Simulation summary

When GeNiO6Te in P-31c (T = 300 K) is calculated with r²SCAN+U, the frequency at 50% cumulative lattice thermal conductivity is 80 cm-1 and the frequency at 90% cumulative lattice thermal conductivity is 214 cm-1.

We ran r2SCAN on Ti3TaN4 in Pm-3m (at 300 K) and found that its frequency at 50% cumulative lattice thermal conductivity is 98 cm-1 and its frequency at 90% cumulative lattice thermal conductivity is 236 cm-1.

We ran r2SCAN on praseodymium oxyselenide (Pr2O2Se) in P-3m1 (T = 600 K) and found that its frequency at 50% cumulative lattice thermal conductivity is 76 cm-1 and its frequency at 90% cumulative lattice thermal conductivity is 126 cm-1.

When Mg3CrN4 in Pmn21 (at 300 K) is calculated with r2SCAN, the frequency at 50% cumulative lattice thermal conductivity is 91 cm-1 and the frequency at 90% cumulative lattice thermal conductivity is 215 cm-1.

When lutetium molybdate (Lu2Mo3O12) in C2/c (T = 300 K) is calculated with r2SCAN, the frequency at 50% cumulative lattice thermal conductivity is 50 cm-1 and the frequency at 90% cumulative lattice thermal conductivity is 293 cm-1.

We ran r2SCAN on CuO6SrTe2 in C2/c (T = 600 K) and found that its frequency at 50% cumulative lattice thermal conductivity is 46 cm-1 and its frequency at 90% cumulative lattice thermal conductivity is 211 cm-1.

When erbium cobaltite (ErCoO3) in Pnma (T = 600 K) is calculated with r²SCAN+U, the frequency at 50% cumulative lattice thermal conductivity is 71 cm-1 and the frequency at 90% cumulative lattice thermal conductivity is 286 cm-1.

We ran r2SCAN on barium zinc tungstate (Ba2ZnWO6) in Fm-3m (T = 300 K) and found that its frequency at 50% cumulative lattice thermal conductivity is 79 cm-1 and its frequency at 90% cumulative lattice thermal conductivity is 347 cm-1.